Formula & Symmetry & Theory & Result \\
\hline
NiSiTe & Pca2$_{1}$ & r²SCAN & principal component of the electric field gradient at the tellurium site -3.07 ×10²¹ V/m²; η of the EFG at Te 0.73 \\
Mg$_{2}$InBi & P4/mmm & r²SCAN+rVV10 & principal component of the electric field gradient at the magnesium site -0.14 ×10²¹ V/m²; η of the EFG at Mg 0.59; magnitude of the Mg quadrupole coupling constant 0.694 MHz; highest nuclear quadrupole resonance frequency of magnesium 0.196 MHz; principal component of the electric field gradient at the indium site -7.27 ×10²¹ V/m²; η of the EFG at In 0.00 \\
MgNb4Ru5 & P4/mmm & r²SCAN & principal component of the electric field gradient at the magnesium site -0.27 ×10²¹ V/m²; η of the EFG at Mg 0.00; magnitude of the Mg quadrupole coupling constant 1.30 MHz; highest nuclear quadrupole resonance frequency of magnesium 0.389 MHz \\
Ca$_{3}$RhAg & Fmmm & r²SCAN & principal component of the electric field gradient at the rhodium site -9.87 ×10²¹ V/m²; η of the EFG at Rh 0.81; principal component of the electric field gradient at the silver site 3.98 ×10²¹ V/m²; η of the EFG at Ag 0.02 \\
Ba3CaLa2Te6 & C2/m & r²SCAN+rVV10 & principal component of the electric field gradient at the calcium site 0.11 ×10²¹ V/m²; η of the EFG at Ca 0.11; magnitude of the Ca quadrupole coupling constant 0.111 MHz; highest nuclear quadrupole resonance frequency of calcium 0.024 MHz; principal component of the electric field gradient at the lanthanum site 1.21 ×10²¹ V/m²; η of the EFG at La 0.03 \\
NH4CsCl2 & I41/amd & r²SCAN & principal component of the electric field gradient at the chlorine site 2.17 ×10²¹ V/m²; η of the EFG at Cl 0.72; magnitude of the Cl quadrupole coupling constant 4.29 MHz; highest nuclear quadrupole resonance frequency of chlorine 2.33 MHz \\
Ce$_{3}$ZnS$_{6}$ & Cmc2$_{1}$ & r²SCAN & principal component of the electric field gradient at the zinc site -1.71 ×10²¹ V/m²; η of the EFG at Zn 0.02; magnitude of the Zn quadrupole coupling constant 5.06 MHz; highest nuclear quadrupole resonance frequency of zinc 1.52 MHz \\
Ca5AuZn2 & I4/mcm & r²SCAN & principal component of the electric field gradient at the zinc site -3.19 ×10²¹ V/m²; η of the EFG at Zn 0.70; magnitude of the Zn quadrupole coupling constant 9.41 MHz; highest nuclear quadrupole resonance frequency of zinc 2.62 MHz \\
KFe$_{4}$(PO$_{4}$)$_{3}$ & P2$_{1}$/c & r²SCAN+U & principal component of the electric field gradient at the potassium site 2.13 ×10²¹ V/m²; η of the EFG at K 0.62; magnitude of the K quadrupole coupling constant 3.10 MHz; highest nuclear quadrupole resonance frequency of potassium 1.65 MHz \\
LaMg$_{4}$Cu$_{2}$ & P4$_{2}$/mnm & r²SCAN & principal component of the electric field gradient at the lanthanum site -3.98 ×10²¹ V/m²; η of the EFG at La 0.79; magnitude of the La quadrupole coupling constant 19.8 MHz; highest nuclear quadrupole resonance frequency of lanthanum 3.97 MHz; principal component of the electric field gradient at the magnesium site 0.87 ×10²¹ V/m²; η of the EFG at Mg 0.17 \\
BaAu6Ge3 & R3 & r²SCAN & principal component of the electric field gradient at the barium site -4.39 ×10²¹ V/m²; η of the EFG at Ba 0.00; magnitude of the Ba quadrupole coupling constant 25.1 MHz; highest nuclear quadrupole resonance frequency of barium 12.5 MHz \\
RbSbH2Br8 & P-1 & r²SCAN+rVV10 & principal component of the electric field gradient at the rubidium site -4.36 ×10²¹ V/m²; η of the EFG at Rb 0.68; magnitude of the Rb quadrupole coupling constant 14.1 MHz; highest nuclear quadrupole resonance frequency of rubidium 7.56 MHz; principal component of the electric field gradient at the antimony site 2.72 ×10²¹ V/m²; η of the EFG at Sb 0.52 \\
SrScAg$_{2}$ & P4/mmm & r²SCAN & principal component of the electric field gradient at the strontium site -6.80 ×10²¹ V/m²; η of the EFG at Sr 0.00; magnitude of the Sr quadrupole coupling constant 50.1 MHz; highest nuclear quadrupole resonance frequency of strontium 8.36 MHz; principal component of the electric field gradient at the scandium site 1.63 ×10²¹ V/m²; η of the EFG at Sc 0.00 \\
Fr2CuMoCl6 & Fm-3m & r²SCAN+U+rVV10 & principal component of the electric field gradient at the chlorine site 14.8 ×10²¹ V/m²; η of the EFG at Cl 0.00; magnitude of the Cl quadrupole coupling constant 29.3 MHz; highest nuclear quadrupole resonance frequency of chlorine 14.7 MHz \\
ScZr$_{2}$Al & P4/mmm & r²SCAN & principal component of the electric field gradient at the scandium site 0.17 ×10²¹ V/m²; η of the EFG at Sc 0.00; magnitude of the Sc quadrupole coupling constant 0.921 MHz; highest nuclear quadrupole resonance frequency of scandium 0.197 MHz; principal component of the electric field gradient at the zirconium site -3.40 ×10²¹ V/m²; η of the EFG at Zr 0.83 \\
Tl$_{3}$La$_{2}$ScTe$_{6}$ & C2/m & r²SCAN+rVV10 & principal component of the electric field gradient at the lanthanum site 1.81 ×10²¹ V/m²; η of the EFG at La 0.43; magnitude of the La quadrupole coupling constant 9.03 MHz; highest nuclear quadrupole resonance frequency of lanthanum 1.90 MHz; principal component of the electric field gradient at the scandium site 0.67 ×10²¹ V/m²; η of the EFG at Sc 0.88 \\